Simulation summary

Sr2MnVO6 in No. 123 | PET-OMat-S (machine-learned potential) | volume of the unit cell (Z = 1): 118.7 Å³
Li2ZnSnSe4 in No. 7 | LDA | conventional cell volume: 373.8 Å³ | number of atoms in the cell: 16 | volume per atom: 23.36 Å³
Hf3SnO8 in No. 12 | GGA-PBE | volume of the unit cell (Z = 2): 304.6 Å³ | volume per atom: 12.69 Å³
Sc2Ge2S5 in No. 164 | LDA | conventional cell volume: 174.3 Å³ | number of formula units Z: 1
Na14Fe2O9 in No. 2 | r2SCAN+U | unit-cell volume: 348.5 Å³ | number of formula units Z: 1
BaMoS4 in No. 88 | r²SCAN | unit cell volume (Z = 4): 688.1 Å³
Cu4SnSiTe6 in No. 8 | MACE-MPA-0 (machine-learned potential) | unit cell volume: 674.9 Å³ | number of atoms in the cell: 24
La2SnO5 in Pbam | r²SCAN | unit-cell volume (Z = 2): 217.9 Å³ | volume per atom: 13.62 Å³
Cs10Ag5F16 in I4/m | r²SCAN | cell volume (Z = 2): 1441 Å³
tetragonal Mo5Si3 | PET-OMat-S (machine-learned potential) | unit cell volume (Z = 4): 460.6 Å³
double perovskite Cs2NaScBr6 in No. 225 | r²SCAN | unit cell volume: 1369 Å³ | number of atoms in the cell: 40
Hg6S5Te in C2 | r²SCAN | unit cell volume (24 atoms): 658.6 Å³ | volume per atom: 27.44 Å³
TiVSiC in No. 164 | r²SCAN | volume of the conventional unit cell: 96.00 Å³ | number of atoms in the cell: 8
Zr6TeSe5 in P-62m | PET-OMat-S (machine-learned potential) | unit cell volume (12 atoms): 248.1 Å³
W3VSi2C6 in No. 156 | HSE06 | volume of the unit cell: 139.3 Å³ | number of formula units Z: 1
Ti2SiGeO8 in No. 119 | SevenNet-l3i5+D3(BJ) (machine-learned potential) | cell volume V: 245.6 Å³ | number of atoms in the cell: 24
TlCuF5 in No. 15 | r2SCAN+U | unit cell volume: 404.6 Å³ | number of formula units Z: 4 | volume per atom: 14.45 Å³
WP in No. 187 | SCAN | cell volume V: 28.54 Å³ | number of atoms in the cell: 2
V4W5Mo2 in No. 12 | r²SCAN | unit cell volume (Z = 2): 327.1 Å³
AgNbO3 in No. 12 | r²SCAN | conventional cell volume: 298.8 Å³ | number of formula units Z: 4
V2GaC MAX phase | r²SCAN | unit cell volume: 94.44 Å³ | number of formula units Z: 2 | volume per atom: 11.80 Å³
Sc4SiS3 in No. 139 | r²SCAN | conventional cell volume (16 atoms): 294.7 Å³
SiN3Cl in No. 11 | GGA-PBEsol | volume of the unit cell (10 atoms): 190.1 Å³
PdTeSe in No. 156 | optB86b-vdW | cell volume V: 66.33 Å³ | number of atoms in the cell: 3 | volume per atom: 22.11 Å³